{"compound": "NbRuSb(100) covered by SrS(100)", "method": "r2SCAN+rVV10 with HSE06 band edges", "band offset VBM(film) − VBM(substrate) [eV]": -2.57, "band offset CBM(film) − CBM(substrate) [eV]": -0.145}
{"compound": "monoclinic La3Ag2In2", "space_group": "C2/m, No. 12", "method": "r²SCAN", "electric field gradient V_zz at Ag [×10²¹ V/m²]": 15.1, "(V_xx − V_yy)/V_zz at the Ag site": 0.21, "electric field gradient V_zz at In [×10²¹ V/m²]": 8.60, "(V_xx − V_yy)/V_zz at the In site": 0.35, "magnitude of C_Q(In) [MHz]": 161, "highest zero-field quadrupole resonance frequency of the In nuclei [MHz]": 26.5}
{"compound": "trigonal Mg6Rh2Au", "space_group": "P-3m1, No. 164", "method": "r²SCAN", "imaginary part of the dielectric constant due to interband transitions at 0.5 eV": 82, "imaginary part of the dielectric constant due to interband transitions at 0.75 eV": 52, "imaginary part of the dielectric constant due to interband transitions at 1 eV": 25, "imaginary part of the dielectric constant due to interband transitions at 1.25 eV": 16, "imaginary part of the dielectric constant due to interband transitions at 1.5 eV": 13, "imaginary part of the dielectric constant due to interband transitions at 2 eV": 14}
{"compound": "tetragonal Ag12Ga3Sn", "space_group": "P4/mmm, No. 123", "method": "r²SCAN", "absorption cross section per unit volume of a small sphere in water from 400 to 700 nm [μm²/μm³]": 25, "absorption cross section per unit volume of a small sphere in water from 700 to 1350 nm [μm²/μm³]": 1.3}
{"compound": "LaOF(001) covered by PdAs2(100), coincidence cell 3", "method": "r2SCAN+rVV10", "closest atomic contact across the interface [Å]": 2.30, "interfacial dipole [eV]": 0.247}
{"compound": "D022 TaPd3", "system": "uniaxial ε_[100] = +2.4%, ε_⊥ = 0", "method": "PBEsol", "theoretical band gap E_g [eV]": 0.00}
{"compound": "monoclinic Ni6Al3Si", "space_group": "P21/m, No. 11", "method": "r²SCAN", "avg. Bader charge (Ni) [e]": -1.03, "avg. Bader charge (Al) [e]": 1.92, "avg. Bader charge (Si) [e]": 0.40}
{"compound": "Ni(110) covered by AlN(11-20)", "method": "r2SCAN+rVV10", "remark": "an idealized interface; this method failed its lab check", "inverse interface capacitance 1/C_i (ions relaxed) [m²/F]": -0.9, "extra SiO₂-equivalent thickness with electronic and lattice screening [Å]": -0.3}
{"compound": "tetragonal Hf4ZnGe", "space_group": "P4/mcc, No. 124", "method": "r²SCAN", "unscreened intraband plasma energy [eV]": 3.30, "lowest bare plasma energy over all polarisations [eV]": 2.75, "ħω of the lowest plasmon [eV]": 16.97, "solar absorptivity of the opaque material [%]": 45, "daylight transmittance of a 10 nm film [%]": 29, "hyperbolic window width [eV]": 0.00}
{"compound": "monoclinic Zr3Ni2Rh2As4", "space_group": "Pm, No. 6", "method": "HSE06", "theoretical band gap E_g [eV]": 0.00}
{"compound": "trigonal CsAsTeO6", "space_group": "P312, No. 149", "method": "r²SCAN", "m_e* [m₀]": 0.55}
{"compound": "monoclinic La2Rh2Ag", "space_group": "P2/m, No. 10", "method": "r²SCAN", "theoretical band gap E_g [eV]": 0.00}
{"compound": "MgHfB3", "space_group": "R-3m", "method": "r²SCAN", "bulk modulus K [GPa]": 159}
{"compound": "Y3RuO7", "space_group": "C2221", "method": "Boltzmann equation in r2SCAN", "remark": "without scattering by spins", "max/min LTC anisotropy at 300 K (DFT-r2SCAN + BTE)": 1.65, "lattice thermal conductivity along the least conductive direction at 300 K (r2SCAN) [W/(m K)]": 1.87, "lattice thermal conductivity (κ_xx + κ_yy + κ_zz)/3 at 300 K (r2SCAN, BTE) [W/(m K)]": 2.29}
{"compound": "trigonal SrAlSiH", "space_group": "P3m1, No. 156", "system": "600 K", "method": "r²SCAN", "κ_lat [W/(m K)]": 4.5, "isotope-pure lattice thermal conductivity (LTC) [W/(m K)]": 4.5, "lattice thermal conductivity at a grain size of 100 nm [W/(m K)]": 3.4, "phonon thermal diffusivity [mm²/s]": 2.3, "volumetric heat capacity at constant volume [MJ/(m³ K)]": 1.92, "anharmonic phonon line width in % of frequency (heat-capacity-weighted average)": 2.8}
{"compound": "trigonal BiSnSbO6", "space_group": "P-31c, No. 163", "method": "r²SCAN", "mean longitudinal optical phonon energy [meV]": 54}